{"formula": "Yb2IrIn8", "sg": "P4/mmm, no. 123", "case": "Mössbauer signal from 193Ir nuclei", "xc": "r²SCAN", "Ir isomer shift δ (vs. Ir metal) [mm/s]": -0.67}
{"formula": "Hf3VRh2", "sg": "P4/mmm, no. 123", "xc": "r²SCAN", "D(EF) [per eV per atom]": 0.68}
{"formula": "CeCm2O6", "sg": "P-3m1, no. 164", "xc": "r²SCAN", "calculated band gap [eV]": 0.00}
{"formula": "YSc2Rh9", "sg": "R-3m, no. 166", "xc": "r²SCAN", "EFG tensor eigenvalue Vzz for Y [×10²¹ V/m²]": 7.43, "η of the EFG at Y": 0.00, "EFG tensor eigenvalue Vzz for Sc [×10²¹ V/m²]": 1.12, "η of the EFG at Sc": 0.00, "magnitude of the Sc quadrupole coupling constant [MHz]": 5.98, "highest ν_NQR(Sc) [MHz]": 1.28}
{"formula": "GeS2", "sg": "Fdd2, no. 43", "case": "(010) slab, 9.4 Å thick film", "xc": "optPBE-vdW", "surface electron affinity χ [eV]": 4.84}
{"formula": "Y12MgCo6", "sg": "Im-3, no. 204", "xc": "r²SCAN", "interstitial electron count per f.u.": 1.28}
{"formula": "Sc5CoGa2", "sg": "Pbam", "xc": "r²SCAN", "maximum sphere-projected spin moment [μ_B]": 1.34, "average spin splitting in the highest 1 eV of occupied states [eV]": 0.037, "average spin splitting in the lowest 1 eV of unoccupied states [eV]": 0.028, "max. current spin polarization P_max [%]": 27, "energy difference E_non-AM − EAM between the most stable non-altermagnetic and altermagnetic orders [meV per magnetic atom]": 1.1}
{"formula": "CaNiSi2", "sg": "P63/mmc, no. 194", "xc": "r²SCAN", "occupation n_3d per Ni atom": 8.9, "normalized first moment of the occupied Ni 3d projected density of states about EF [eV]": -2.78, "occupation n_3p per Si atom": 3.2, "normalized first moment of the occupied Si 3p projected density of states about EF [eV]": -3.75}
{"formula": "Sn2Ge4SeTe5", "sg": "P1, no. 1", "case": "neutral V_Sn (next to 1 Se and 5 Te), supercell size: 24 atoms, reference: pure elements", "xc": "PET-MAD-S 1.6 (machine-learned potential)", "formation energy [eV]": 0.62}
{"formula": "GeSiC2", "sg": "P-6m2", "xc": "PET-OMAD-S+D3(BJ) (machine-learned potential)", "mean atomic volume [Å3/atom]": 14.1}
{"formula": "alpha-GaN", "case": "Li_Ga-C_N complex", "xc": "HSE", "remark": "C_N–Li_Ga can rearrange into a lower defect; shallow levels aren't counted", "min. stable charge state [e]": -2}
{"formula": "ZnSnO3", "sg": "I4/mcm, no. 140", "xc": "HSE", "ΔHf [eV atom⁻¹]": -1.27}